AlAuTi (space group Immm, No. 71)
functional: PBEsol
heat of formation: -0.52 eV per atom

Zr5CN4 (space group R-3m, No. 166)
functional: PBEsol
heat of formation: -1.75 eV per atom

La3RuC3 (space group Cmcm)
functional: r2SCAN
heat of formation: -0.24 eV per atom

ZrSiPo (space group P4/nmm, No. 129)
functional: r²SCAN+rVV10
heat of formation: -0.72 eV per atom